Calculations on trigonal K4Pd3S2 (space group P-3m1) with DFT (r2SCAN) yield a unit-cell volume of 222.9 Å³ and a number of atoms in the cell of 9.

With DFT (r2SCAN), we obtain for Fe2CoGa (space group F-43m) a unit-cell volume (16 atoms) of 187.7 Å³.

With vdW-DF2, we obtain for Zn5SeTe4 (space group I-4m2) a unit-cell volume of 600.4 Å³ and a number of formula units Z of 2.

With DFT (r2SCAN), we obtain for tetragonal RuPd2Pt (space group P4mm) a unit-cell volume of 58.48 Å³, a number of atoms in the cell of 4 and a volume per atom of 14.62 Å³.

Calculations on CaGaAlSe4 (space group Cmcm) with hybrid DFT (HSE06) yield a unit-cell volume of 742.6 Å³ and a number of atoms in the cell of 28.

With rev-vdW-DF2, we obtain for trigonal SnW2S8 (space group P-3m1) a unit-cell volume (11 atoms) of 290.1 Å³.

With r²SCAN+rVV10, we obtain for triclinic Re3Se3SBr (space group P-1) a unit-cell volume (Z = 2) of 356.2 Å³.

Calculations on tetragonal SrMg4Tl2 (space group P4_2/mnm) with DFT (r2SCAN) yield a unit-cell volume (14 atoms) of 368.1 Å³.